## In2TlRb3O6 (C2/m, no. 12), at 300 K
r2SCAN results
cutoff frequency for 50% of the phonon heat transport: 58 cm^-1
cutoff frequency for 90% of the phonon heat transport: 134 cm^-1

## AuPt3Ca2Ge4 (P-4m2, no. 115)
r2SCAN results
total DOS at the Fermi energy calculated with SOC: 0.36 per eV per atom

## BeZnSi2N4 (I-4, no. 82), n-type carriers
HSE06 with spin–orbit coupling results
thermoelectric power at 300 K and a carrier density of 1e+18 cm⁻³: -386 μV/K
thermoelectric power at 300 K and a carrier density of 1e+19 cm⁻³: -197 μV/K
thermoelectric power at 300 K and a carrier density of 1e+20 cm⁻³: -59 μV/K

## PtBaNaH3 (P6_3/mmc, no. 194)
r2SCAN results
effective mass of electrons: 0.40 m_e

## CsAgPuSeS2 (P21/m)
r2SCAN+rVV10 results
size of the spin moment per plutonium atom with spin-orbit interaction included: 3.93 μB
total spin moment M_spin with spin–orbit coupling (SOC): 3.88 μB per formula unit

## Pd12Cr3Mg (P4/mmm, no. 123)
r2SCAN results
average QTAIM atomic volume of Mg: 5.4 Å³
average QTAIM atomic volume of Cr: 10.7 Å³
average QTAIM atomic volume of Pd: 16.7 Å³

## Rh6Hf2B (Fm-3m, no. 225)
r2SCAN results
density of states at the Fermi energy: 0.61 per eV per atom

## Ga5La (I4/mmm, no. 139)
r2SCAN results
density: 6.62 g/cc

## ZnIr4Ca2Si3 (P-4m2, no. 115)
r2SCAN results
second-order elastic constant C11: 243 GPa
second-order elastic constant C12: 111 GPa
second-order elastic constant C13: 129 GPa
second-order elastic constant C33: 233 GPa
second-order elastic constant C44: 51.5 GPa
second-order elastic constant C66: 79.0 GPa

## (0001) BiB2O4F surface (P3_2, no. 145), terminated by F over O, from the bulk band edges
r2SCAN results
surface electron affinity χ: 2.2 eV

## CaGa2Sn (P4/mmm)
r2SCAN results
theoretical electronic band gap: 0.0 eV

## WMg3N4 (Pmn2_1, no. 31), p-type carriers
r2SCAN with spin–orbit coupling results
thermoelectric power at 600 K and a carrier density of 1e+18 cm⁻³: 802 μV/K
thermoelectric power at 600 K and a carrier density of 1e+19 cm⁻³: 604 μV/K
thermoelectric power at 600 K and a carrier density of 1e+20 cm⁻³: 406 μV/K
thermoelectric power at 600 K and a carrier density of 1e+21 cm⁻³: 217 μV/K